Simulation summary

KSbClF3 [Pbca]
functional: r²SCAN
electron mass parallel to the b-axis: 3.1 m_0
m_e*[100]: 4.3 m_0
electron mass parallel to the c-axis: 5.2 m_0

MgMnAu2O6 [C2/c]
functional: r2SCAN+U
electron effective mass along a direction 2° from [101]: 2.0 m_0
electron mass 23° off the c-axis: 3.8 m_0
electron mass parallel to the b-axis: 11 m_0

CrI2Br [C2/m]
functional: r2SCAN+U+rVV10
m_e* at 4° from the ab-plane normal: 1.1 m_0
electron mass parallel to the b-axis: 2.6 m_0
electron effective mass m_e* at 4° from a: 3.4 m_0

PbGa2O4 [Ama2]
functional: r²SCAN
m_e*[100]: 0.76 m_0
electron mass parallel to the c-axis: 0.92 m_0
electron mass parallel to the b-axis: 9.6 m_0

K2NaInBr6 [P21/c]
functional: r2SCAN+rVV10
electron mass parallel to the b-axis: 0.62 m_0
m_e* at 15° from the ab-plane normal: 0.65 m_0
electron effective mass m_e* at 15° from a: 0.80 m_0

LiUN2 [I41/amd]
functional: r²SCAN
electron eff. mass (ab plane): 6.2 m_0
electron mass parallel to the c-axis: 5.5 m_0

Hf2ON2 [P1]
functional: r²SCAN
electron effective mass along a direction 12° from [11−1]: 0.64 m_0
electron effective mass along a direction 20° from [011]: 0.71 m_0
electron effective mass along a direction 6° from [101]: 0.75 m_0

TlCu2SnBr8 [P-1]
functional: r2SCAN+rVV10
effective mass of electrons at an angle of 4° to the crystallographic b axis: 1.7 m_0
m_e* at 10° from the ab-plane normal: 11 m_0
effective mass of conduction electrons along a direction inclined 3° to the reciprocal lattice vector a*: 37 m_0

CsCeF5 [P21/c]
functional: r²SCAN
m_e* at 5° from the ab-plane normal: 30 m_0

La3SbO7 [P-1]
functional: r²SCAN
electron mass 4° off the c-axis: 0.71 m_0
electron effective mass m_e* at 4° from a: 0.97 m_0
effective electron mass at 5° to the b* axis: 2.5 m_0

Li2Ag3OsO6 [C2/m]
functional: r²SCAN
m_e* at 2° from the ab-plane normal: 0.50 m_0
electron effective mass m_e* at 2° from a: 1.4 m_0
electron mass parallel to the b-axis: 2.0 m_0

strontium nitride iodide [P63/mmc]
functional: r2SCAN+rVV10
electron eff. mass (ab plane): 0.55 m_0
electron mass parallel to the c-axis: 0.97 m_0

MnInBr3 [Pnma]
functional: r2SCAN+U+rVV10
electron mass parallel to the b-axis: 0.30 m_0
m_e*[100]: 0.49 m_0
electron mass parallel to the c-axis: 21 m_0

Cu3OF5 [Pc]
functional: r²SCAN
electron mass parallel to the b-axis: 1.7 m_0
m_e*[100]: 2.3 m_0

TlSrIO6 [P312]
functional: r²SCAN
electron eff. mass (ab plane): 0.41 m_0
electron mass parallel to the c-axis: 0.59 m_0

MnAl2SeS3 [P1]
functional: r²SCAN
electron mass 2° off the c-axis: 1.0 m_0
effective electron mass at 7° to the b* axis: 1.9 m_0
effective mass of conduction electrons along a direction inclined 20° to the reciprocal lattice vector a*: 4.1 m_0

Ra2In2O5 [Ima2]
functional: r²SCAN
m_e*[100]: 0.21 m_0
electron mass parallel to the b-axis: 0.24 m_0
electron mass parallel to the c-axis: 0.25 m_0

Ag6SeSCl2 [P1]
functional: r²SCAN
electron mass 15° off the c-axis: 0.23 m_0
effective electron mass at 14° to the b* axis: 0.26 m_0
effective mass of conduction electrons along a direction inclined 15° to the reciprocal lattice vector a*: 0.31 m_0

C10H6CrO5 [P-1]
functional: r2SCAN+rVV10
effective mass of electrons at an angle of 4° to the crystallographic b axis: 10 m_0
effective mass of conduction electrons along a direction inclined 6° to the reciprocal lattice vector a*: 16 m_0

CsAl(NH2)4 [P4/n]
functional: r2SCAN+rVV10
electron eff. mass (ab plane): 0.40 m_0
electron mass parallel to the c-axis: 0.43 m_0

C14H18Br2N2S2 [P-1]
functional: r2SCAN+rVV10
conduction-band effective mass along the [1−10] axis: 0.76 m_0
electron effective mass along a direction 27° from [110]: 7.0 m_0

MgHgSn2As4 [I-4]
functional: r2SCAN+rVV10
electron eff. mass (ab plane): 0.027 m_0
electron mass parallel to the c-axis: 0.028 m_0

Mg2InVN4 [Pmn21]
functional: r²SCAN
m_e*[100]: 1.7 m_0
electron mass parallel to the b-axis: 6.5 m_0
electron mass parallel to the c-axis: 7.4 m_0

Fe5Nb(PO4)6 [P1]
functional: r2SCAN+U
electron effective mass along a direction 2° from [111]: 13 m_0
electron effective mass along a direction 19° from [10−1]: 29 m_0
electron effective mass along a direction 12° from [1−10]: 32 m_0